Computed values

Formula & Space group & Method & Result \\
\hline
cubic As26Ga26SbTl & F-43m, No. 216 & DFT-PBEsol & conventional cell volume 4990 Å³; number of atoms in the cell 216 \\
monoclinic ordered In0.5Al0.25Ga0.25P & Pm, No. 6 & PET-OMat-S (machine-learned potential) & conventional cell volume 187.9 Å³; number of atoms in the cell 8; volume per atom 23.48 Å³ \\
monoclinic C2HgIN2Zn & Cm, No. 8 & r2SCAN+rVV10 & conventional cell volume (Z = 4) 790.4 Å³ \\
V3Zn & P4/mmm & DFT (r2SCAN) & conventional cell volume 53.53 Å³; number of formula units Z 1 \\
rhombohedral PtRu & R-3m, No. 166 & DFT-PBEsol & conventional cell volume (hexagonal axes) 84.90 Å³; number of atoms in the cell 6 \\
tetragonal AsScSe3 & I4/m, No. 87 & r2SCAN+rVV10 & conventional cell volume 1171 Å³; number of atoms in the cell 40 \\
tetragonal Be2GeP4Si & I-4, No. 82 & SCAN0 & conventional cell volume 268.2 Å³; number of formula units Z 2 \\
V4Ni & C2/m & DFT-PBEsol & conventional cell volume 123.1 Å³; number of formula units Z 2; volume per atom 12.31 Å³ \\